Computed values

C3H7NO5 (P2_1/c) was studied in r2SCAN+rVV10, where its field gradient Vzz (N) equals -0.25 ×10²¹ V/m², its field gradient's asymmetry (N) equals 0.85, its quadrupole coupling size (N) equals 0.125 MHz and its highest NQR line (N) equals 0.121 MHz.
Within mBJ, MgZnNa4Si2Se8 (Amm2) (at 2 GPa) is found to have a mean electron effective mass of 0.37 electron masses.